Computed values

r2SCAN+U run on EuAl2As2O7 (R32) finished: mean Eu spin magnetic moment including the spin polarization it induces = 6.99 μB
r2SCAN+U run on LiTl2MoF6 (Fm-3m, cubic) finished: mean Mo spin magnetic moment including the spin polarization it induces = 3 μB
DFT-r2SCAN run on Na3Cr3TiS8 (R-3m, rhombohedral) finished: mean Cr spin magnetic moment including the spin polarization it induces = 3 μB
r2SCAN+U run on Fr2NaFeF6 (Fm-3m, cubic) finished: mean Fe spin magnetic moment including the spin polarization it induces = 5 μB